Calculated properties

crystal; symmetry; theory; London penetration depth without defects in r2SCAN, with any correction for spin-orbit coupling [nm]; coherence length without defects in r2SCAN, with any correction for spin-orbit coupling [nm]; product of λ and the phonons' mean square energy in r2SCAN, with any correction for spin-orbit coupling [meV²]; logarithmic mean energy of the phonons that couple [meV]
RuRh8; I4/mmm; r2SCAN; 35; 3776; 176; 21.6